Calculated properties

| crystal | space group | system | method | remark | result | observed |
|---|---|---|---|---|---|---|
| HfNaCsF₆ | No. 163 | - | r2SCAN meta-GGA | - | ΔHf -3.66 eV/atom | - |
| Sn₄PtRh₃La₂ | No. 115 | - | r2SCAN meta-GGA | - | ħω_p 3.99 eV; r.m.s. Fermi speed 4.43 ×10⁵ m/s; ρ0 × λ 14.2 ×10⁻¹⁶ Ω m²; ωp,min 2.56 eV; max. plasma freq. 4.54 eV; figure of merit ρλ along the optimal transport axis 10.9 ×10⁻¹⁶ Ω m² | - |
| elpasolite LaNaCs₂Cl₆ | No. 225 | - | r²SCAN+rVV10 | - | Cs 5p orbital occupancy per atom 6.0; occupied Cs 5p band centre relative to the VBM -5.94 eV; La 5d orbital occupancy per atom 1.6; La 4f orbital occupancy per atom 0.2; occupied La 4f band centre relative to the VBM -0.54 eV; Cl 3p orbital occupancy per atom 5.6 | - |
| BaAg₂Rb₂I₆ | No. 12 | - | r²SCAN+rVV10 | - | distance to the convex hull 97 meV/atom; cohesive energy 2.93 eV/atom; density 4.25 g/cm³; DFT+SOC formation energy -1.192 eV/atom | - |
| Rb₅CsCl₆ | No. 12 | - | r²SCAN+rVV10 | - | EFG tensor eigenvalue Vzz for Cs 0.44 ×10²¹ V/m²; ηQ(Cs) 0.24; magnitude of CQ(Cs) 0.036 MHz; position of the highest-frequency peak in the cesium NQR spectrum 0.008 MHz | - |
| NiPdFe | No. 12 | - | PBEsol+DMFT | - | largest local d moment surviving at long times in the paramagnet 2.667 Bohr magnetons; highest instantaneous on-site magnetic moment of the d electrons 2.848 Bohr magnetons | - |
| UZnBa₂O₆ | No. 225 | neutral Zn antisite on the Ba site (ZnBa), 30-atom supercell | r2SCAN meta-GGA | - | mean outward relaxation of the nearest neighbours around the defect -0.002 Å; greatest distance moved by any host atom 0.864 Å | - |
| HgC₄N₂H₄Cl₂ | No. 74 | - | r²SCAN+rVV10 | - | mean Hg on-site force constant 86 N/m; mean C on-site force constant 820 N/m; mean N on-site force constant 614 N/m; mean H on-site force constant 232 N/m; mean Cl on-site force constant 46 N/m | - |
| rhombohedral Sb₂Te₃ | - | Nb substitutional on Sb (NbSb), on 1 of 14 sublattice sites | HSE06 hybrid DFT | doubtful | calculated largest Eg near the Fermi energy 0.428 eV; calculated occupied-unoccupied gap 0.428 eV | undoped Sb2Te3 (R-3m): band gap = 0.3 eV (300 K) |
| AlF₃(011̄2) (rhombohedral trifluoride type) with a Rh(001) overlayer | - | - | r²SCAN+rVV10 | this method failed a lab check: a work of adhesion's change between two substrates | work of separation (WoS) 0.510 J/m2; interfacial work of adhesion (bounded above by 2γ of the metal) 0.508 J/m2; equilibrium contact angle 147 deg | - |
| Ag₃As₂Se₄ | No. 15 | - | r2SCAN meta-GGA | - | band center ε_4p − EF of occupied Se states -3.05 eV | - |
| YbPt5 | Cm | - | DFT (PBEsol) | doubtful | density 19.08 g/cm³; ⟨dNN⟩ 2.688 Å | - |
| Lu2Al2C3 | R-3m | - | HSE06 hybrid DFT | - | calculated band-gap energy 0.26 eV | - |
| Pd₄Ca₃Sr₃ | No. 38 | - | r2SCAN meta-GGA | - | single-crystal elastic constant C11 54.6 GPa; single-crystal elastic constant C12 29.1 GPa; single-crystal elastic constant C13 28.8 GPa; single-crystal elastic constant C22 65.4 GPa; single-crystal elastic constant C23 23.9 GPa; single-crystal elastic constant C33 70.9 GPa | - |
| SnIn₂Se₅ | No. 1 | - | r²SCAN+rVV10 | - | effective mass of electrons 0.21 m_e | - |
| Fm-3m RbH(100) on F-43m BN(110) | - | - | r²SCAN+rVV10 with HSE06 band edges | - | hole barrier from the film into the substrate 1.20 eV; electron barrier from the substrate into the film -0.69 eV | - |